Formula; Space group; System; Method; Formation energy for EF in the middle of the band gap [eV]
trigonal Sc4In2O9; No. 165; interstitial hydrogen, defect formation energy minimized over growth conditions; r²SCAN with HSE06 band edges; 0.86